| crystal | space group | method | result |
|---|---|---|---|
| CsCl-type ZnMn | - | r2SCAN | unit cell volume (2 atoms) 28.55 Å³ |
| Ru2FeTa | Fm-3m | PBEsol | unit cell volume 227.5 Å³; number of atoms in the cell 16 |
| MoAu3Ni | C2/c | r2SCAN | unit cell volume 314.9 Å³; number of atoms in the cell 20 |
| RuPdNiSi6 | Imm2 | PET-OMat-S (machine-learned potential) | unit cell volume 266.6 Å³; number of formula units Z 2; volume per atom 14.81 Å³ |